Calculated properties

r²SCAN+rVV10 predicts that triclinic C12H10CoN8 in P-1 has an elastic constant (C11) of 37.6 GPa, an elastic constant (C12) of 15.3 GPa, an elastic constant (C13) of 4.9 GPa, an elastic constant (C22) of 37.7 GPa, an elastic constant (C23) of 9.5 GPa and an elastic constant (C33) of 22.5 GPa.